formula  symmetry  theory  result
monoclinic GeO2  P21/c  HSE06  unit cell volume (18 atoms) 164.6 Å³
Ga$_4$Se$_3$S  Pmc2$_1$, orthorhombic  HSE06+D3  unit cell volume 389.4 Å³; number of formula units Z 2; volume per atom 24.34 Å³
Ta$_3$Mo  Imma, orthorhombic  PET-OMAD-S (machine-learned potential)  unit cell volume 271.9 Å³; number of atoms in the cell 16
Li$_2$BiVO$_6$  P4/m, tetragonal  PBEsol  unit cell volume (10 atoms) 111.8 Å³
OsO2Cl2  I4/mmm  r2SCAN+D3(BJ)-ATM  unit cell volume 193.0 Å³; number of formula units Z 2
TaIrPtNi  Pmmm, orthorhombic  HSE06  unit cell volume (Z = 1) 56.56 Å³; volume per atom 14.14 Å³
In$_4$SnC$_2$Te  P$\bar{6}$m2, hexagonal  TM  unit cell volume (Z = 1) 156.4 Å³
K$_4$PbO$_4$  P$\bar{1}$, triclinic  r2SCAN+rVV10  unit cell volume 370.5 Å³; number of atoms in the cell 18; volume per atom 20.58 Å³
HgBe$_3$Te$_4$  Amm2, orthorhombic  r2SCAN  unit cell volume (16 atoms) 411.4 Å³
WPF$_5$  P$\bar{1}$, triclinic  r2SCAN  unit cell volume (Z = 2) 242.5 Å³
Ba$_2$HfPoO$_6$  R$\bar{3}$, rhombohedral  r2SCAN  unit cell volume (hexagonal axes, Z = 3) 472.5 Å³
BaSrIrBiO6  P1  MACE-MPA-0 (machine-learned potential)  unit cell volume (Z = 1) 152.5 Å³